Simulation summary

We ran DFT-HSE06 on Ge substituting for B in Mg3BN3 (P63/mmc) (25% Ge) and found that its cell spin magnetic moment is 1 Bohr magnetons and its highest spin magnetic moment among all atomic sites is 0.200 Bohr magnetons.
When Cl replacing O (1-fold site) in trigonal SrFeCr₂O₈ (P3̄, trigonal) (1 in 24) is calculated with DFT-HSE06, the cell spin magnetic moment is 15 Bohr magnetons and the highest spin magnetic moment among all atomic sites is 4.012 Bohr magnetons.
We ran DFT-r2SCAN on Mo replacing In in hexagonal InGaO₃ (1 in 6) and found that its cell spin magnetic moment is 2.961 Bohr magnetons.
When a neutral Mn-on-Ag antisite defect (4-fold site) in triclinic Ag₂MnCl₅ (P1, triclinic) (32-atom cell) is calculated with DFT-r2SCAN, the cell spin magnetic moment is 22 Bohr magnetons and the highest spin magnetic moment among all atomic sites is 4.483 Bohr magnetons.
We ran r²SCAN+rVV10 on neutral H in an interstitial position in trigonal RbMgIrCl₆ (P312, trigonal) (27-atom cell) and found that its cell spin magnetic moment is 1 Bohr magnetons.
When a neutral Sc vacancy in Sc6ReO12 (R-3) (38-atom cell) is calculated with rMS-RPBEl, the cell spin magnetic moment is 1 Bohr magnetons and the highest spin magnetic moment among all atomic sites is 0.583 Bohr magnetons.
We ran DFT-PBEsol on P replacing O (next to 1 Bi) in orthorhombic KBa₂BiO₅ (Immm, orthorhombic) (1 in 20) and found that its cell spin magnetic moment is 1 Bohr magnetons and its highest spin magnetic moment among all atomic sites is 0.485 Bohr magnetons.